Computed values

cubic Cs$_{2}$AgAmBr$_{6}$ (Fm-3m) / r²SCAN+rVV10 / cell volume V 1429 Å³ / number of formula units Z 4
trigonal Cs$_{2}$KAt$_{3}$ (P-3m1) / PBEsol / cell volume V (Z = 1) 328.6 Å³ / volume per atom 54.77 Å³